Stillinger-Weber (force field) gives HgZn4S3Se2 (Imm2) (+1.2% biaxial strain in the (100) plane) an atomic volume of 22 Å³/atom.

DFT (LDA) predicts that SrIrGe2 (R-3m) has an atomic volume of 20 Å³/atom.